First-principles data

Task: estimate the r2SCAN+rVV10 result for SrW$_4$O$_{12}$ in Im-3m, cubic.
Answer: unit cell volume (Z = 2) 451.5 Å³

Q: What does r2SCAN+rVV10 give for Ti$_2$Co$_4$Al$_3$ in P-3m1, trigonal?
A: The unit cell volume is 114.2 Å³ and the number of formula units Z is 1.